DFT results

Within r2SCAN, silver aluminum sulfide (AgAlS₂) (P3m1) is found to have a unit cell volume (Z = 1) of 73.17 Å³ and a volume per atom of 18.29 Å³.

Within r2SCAN, N1 S3 Sc8 Se3 (R-3m) is found to have a unit cell volume (hexagonal axes) of 862.7 Å³ and a number of atoms in the cell of 45.

Within PET-MAD-S 1.6+D3(BJ) (machine-learned potential), O2 S1 Se1 Sr2 (Cc) is found to have a unit cell volume of 1018 Å³ and a number of formula units Z of 8.

Within r2SCAN, Al1 N2 O4 Si2 Y1 (C2/c) is found to have a unit cell volume of 415.2 Å³, a number of formula units Z of 4 and a volume per atom of 10.38 Å³.

Within MACE-MPA-0 (machine-learned potential), Bi1 La4 Mg4 O2 P3 (Amm2) is found to have a unit cell volume of 579.8 Å³ and a number of atoms in the cell of 28.

Within r2SCAN, Zr3NiPdPtAl3 (P-6) is found to have a unit cell volume (Z = 1) of 153.9 Å³ and a volume per atom of 17.10 Å³.

Al2 As1 Ga2 Sb3 (Cm) was studied in r2SCAN, where its unit cell volume equals 439.5 Å³ and its number of formula units Z equals 2.

Nb₁₄RhIr intermetallic (Cmmm) was studied in r2SCAN, where its unit cell volume (32 atoms) equals 557.1 Å³.

Within vdW-DF-cx, ZrSb (Cmcm) is found to have a unit cell volume of 552.7 Å³, a number of formula units Z of 12 and a volume per atom of 23.03 Å³.

Within SevenNet-0 (machine-learned potential), Hf1 S8 Si2 Sn1 (Pmmm) is found to have a unit cell volume (Z = 1) of 252.1 Å³ and a volume per atom of 21.01 Å³.

ordered PbHf₀.₅Zr₀.₅O₃ (P4/mmm) was studied in SevenNet-l3i5 (machine-learned potential), where its unit cell volume (10 atoms) equals 146.3 Å³ and its volume per atom equals 14.63 Å³.

Ge5 N8 Si1 (Pm) was studied in PBEsol, where its unit cell volume equals 168.7 Å³ and its number of formula units Z equals 1.

Mg₅Hf₃ intermetallic (P4/mmm) was studied in r²SCAN+rVV10, where its unit cell volume (Z = 1) equals 177.7 Å³.

Within PBEsol, FeMg6Ge2 (P-62m) is found to have a unit cell volume of 165.1 Å³, a number of formula units Z of 1 and a volume per atom of 18.35 Å³.

Within r2SCAN, Ga1 O6 Rb1 Si2 (C222₁) is found to have a unit cell volume (Z = 4) of 632.0 Å³.

Within r²SCAN+rVV10, CoVSe4 (Cm) is found to have a unit cell volume (Z = 2) of 231.4 Å³.

Ag₅In₂ intermetallic (Cccm) was studied in r2SCAN, where its unit cell volume equals 536.5 Å³ and its number of atoms in the cell equals 28.

Fe₄Ag₅ intermetallic (I4/mmm) was studied in MACE-MPA-0 (machine-learned potential), where its unit cell volume equals 281.3 Å³ and its number of atoms in the cell equals 18.

Within PET-MAD-S 1.6 (machine-learned potential), lutetium scandium arsenide (LuScAs₂) (P4/mmm) is found to have a unit cell volume (Z = 1) of 86.54 Å³ and a volume per atom of 21.64 Å³.

Within PBE, Cl2 Cr1 Cu1 O1 (C2/c) is found to have a unit cell volume of 352.8 Å³ and a number of atoms in the cell of 20.

Ca1 Cl6 Cs1 Sb1 (P312) was studied in PBEsol, where its unit cell volume (9 atoms) equals 321.9 Å³ and its volume per atom equals 35.77 Å³.

Within HSE06, potassium copper selenide (KCuSe) (Cmcm) is found to have a unit cell volume of 433.2 Å³ and a number of formula units Z of 4.

Within PBEsol, ZrAgIn intermetallic (F-43m) is found to have a unit cell volume of 263.9 Å³, a number of formula units Z of 4 and a volume per atom of 21.99 Å³.

Within r²SCAN+rVV10, strontium calcium bromide (SrCa₂Br₆) (Pbca) is found to have a unit cell volume (72 atoms) of 2189 Å³.

HfZr3N4 (Pm-3m) was studied in r2SCAN, where its unit cell volume equals 95.35 Å³, its number of formula units Z equals 1 and its volume per atom equals 11.92 Å³.

Within LDA, Si2S3 (R-3m) is found to have a unit cell volume (hexagonal axes) of 247.2 Å³, a number of formula units Z of 3 and a volume per atom of 16.48 Å³.

ZrCuAl (Imma) was studied in EAM (force field), where its unit cell volume (12 atoms) equals 197.1 Å³.

Within PET-OMAD-S (machine-learned potential), Hf2ZrCN2 (Imm2) is found to have a unit cell volume of 141.7 Å³ and a number of formula units Z of 2.

Hg1 Pb1 Se1 Te1 (R3m) was studied in r2SCAN, where its unit cell volume (hexagonal axes) equals 360.9 Å³ and its number of atoms in the cell equals 12.

Within PBEsol, ordered GeSe₀.₅Te₀.₅ (P4/mmm) is found to have a unit cell volume (4 atoms) of 94.57 Å³.

Within MACE-MPA-0 (machine-learned potential), Cu₉Ni₂Au intermetallic (P4/mmm) is found to have a unit cell volume of 148.2 Å³ and a number of formula units Z of 1.

AlSb (Cmcm) was studied in PET-OMat-S (machine-learned potential), where its unit cell volume equals 197.4 Å³ and its number of formula units Z equals 4.